Simulation summary

crystal & space group & functional & distance to the convex hull [meV atom⁻¹] & E$_{coh}$ [eV/atom] & Fermi-level density of states [per eV per atom] & Sommerfeld constant without mass enhancement [mJ/(mol K²)] & density ρ [g/cm3] \\
\hline
Rh$_{12}$YB$_{6}$ & R-3m & r2SCAN & 56 & 6.02 & 0.73 & 32.9 & 9.74 \\
Ga$_{2}$PdLa$_{2}$ & C2/m & r2SCAN & 19 & 4.34 & 0.34 & 4.05 & 7.39 \\